DFT results

| Compound | Symmetry | Theory | Result |
|---|---|---|---|
| rhombohedral CsGeI3 | - | DFT (PBEsol) | volume of the unit cell (hexagonal axes, Z = 3) 608.7 Å³ |
| LiAuAgAl | F-43m | DFT (PBEsol) | unit cell volume 248.7 Å³; number of formula units Z 4; volume per atom 15.54 Å³ |
| Sr2Pt3SnGe4 | P-4m2 | r2SCAN meta-GGA | volume of the conventional unit cell 207.2 Å³; number of atoms in the cell 10 |
| LaCN2F | P21/m | AM05 | conventional cell volume (Z = 2) 132.4 Å³ |
| ilmenite TiSnO3 | - | r2SCAN meta-GGA | unit-cell volume (hexagonal axes) 483.0 Å³; number of atoms in the cell 30 |
| SrLa2Sc2O7 | I4/mmm | r2SCAN meta-GGA | cell volume V (Z = 2) 341.3 Å³ |
| C9H11ClN2O | P-1 | PET-OMAD-S+D3(BJ) (machine-learned potential) | unit cell volume 455.2 Å³; number of formula units Z 2; volume per atom 9.483 Å³ |
| CoMn2S3 | Pmmn | r2SCAN+rVV10 | cell volume 212.6 Å³; number of atoms in the cell 12 |
| WTiTe4 | P-6m2 | optB88-vdW | cell volume V 168.9 Å³; number of formula units Z 1 |
| NaGaW2O8 | C2/c | r2SCAN+U | cell volume V 541.4 Å³; number of formula units Z 4; volume per atom 11.28 Å³ |
| RuCo2NiSi8 | P4/mmm | DFT (PBE) | unit cell volume 161.6 Å³; number of formula units Z 1 |
| Hf2CuSi3 | Pmmn | r2SCAN meta-GGA | volume of the unit cell 560.2 Å³; number of formula units Z 6; volume per atom 15.56 Å³ |
| HfNbF6 | Fm-3m | SevenNet-0 (machine-learned potential) | unit cell volume 607.0 Å³; number of formula units Z 4 |
| Cs2TlBiCl6 | Fm-3m | r2SCAN meta-GGA | unit-cell volume 1489 Å³; number of atoms in the cell 40 |
| Li2NaNbSe4 | I-42m | SevenNet-0 (machine-learned potential) | unit-cell volume (16 atoms) 391.7 Å³ |
| GaAlAsSb | Pmm2 | DFT-LDA | cell volume V (4 atoms) 100.4 Å³ |